Simulation summary

Compound & Space group & Case & Functional & AMSET thermopower at 600 K for 10¹⁹ cm⁻³ hole doping [μV/K] & (S²σ)_max for hole doping (AMSET, T = 600 K) [μW/(cm K²)] & p-type PF_max (AMSET, best axis, 600 K) [μW/(cm K²)] & AMSET peak σS² along the most favorable axis divided by σS² along the least favorable axis at equal p-type doping and 600 K & ZT_max (p-type, T = 600 K, κ$_{ph}$ assumed) \\
\hline
tetragonal IrZnGa$_{2}$ & P4$_{2}$nm & temperature: 600, bands: hse06, carriers: holes, doping: 19 & AMSET without the carriers' screening of phonons (r2SCAN's bands fitted to HSE06's, with spin-orbit coupling) & 319 & 18.9 & 33.1 & 2.8 & 0.75 \\